Simulation summary

| formula | space group | theory | result |
|---|---|---|---|
| ordered BaZr₀.₁₂₅Ti₀.₈₇₅O₃ | #107 | DFT-r2SCAN | percentage lattice strain Δa/a at 1% volume dilatation 0.14; percent c-axis strain at 1% volumetric strain 0.71 |
| Ca₃Sn₂O₇ | #36 | DFT-r2SCAN | percentage lattice strain Δa/a at 1% volume dilatation 0.32; relative change in lattice constant b (%) for a volume expansion of 1% 0.37; percent c-axis strain at 1% volumetric strain 0.31 |
| YAsSe | Pnma | DFT-r2SCAN | percentage lattice strain Δa/a at 1% volume dilatation 0.38; relative change in lattice constant b (%) for a volume expansion of 1% 0.28; percent c-axis strain at 1% volumetric strain 0.34 |
| rhombohedral alite (Ca₃SiO₅) | - | DFT-r2SCAN | percentage lattice strain Δa/a at 1% volume dilatation 0.28; percent c-axis strain at 1% volumetric strain 0.43 |
| Ti₃SnO₇ | #11 | DFT-r2SCAN | percentage lattice strain Δa/a at 1% volume dilatation 0.40; relative change in lattice constant b (%) for a volume expansion of 1% 0.18; percent c-axis strain at 1% volumetric strain 0.43 |
| K3LaTe2O9 | P63/mmc | DFT-r2SCAN | percentage lattice strain Δa/a at 1% volume dilatation 0.42; percent c-axis strain at 1% volumetric strain 0.17 |
| ScInS₂ | #160 | DFT-r2SCAN | percentage lattice strain Δa/a at 1% volume dilatation 0.33; percent c-axis strain at 1% volumetric strain 0.35 |
| Ag₃O | #162 | DFT-r2SCAN | percentage lattice strain Δa/a at 1% volume dilatation 0.46; percent c-axis strain at 1% volumetric strain 0.09 |